{"formula": "Y2Re3Si5", "sg": "P4/mnc", "xc": "r²SCAN", "volume of the conventional unit cell (Z = 4) [Å³]": 661.6}
{"formula": "SnO₂ (tin dioxide)", "sg": "#180", "xc": "MACE-MPA-0 (machine-learned potential)", "volume of the conventional unit cell (9 atoms) [Å³]": 206.6}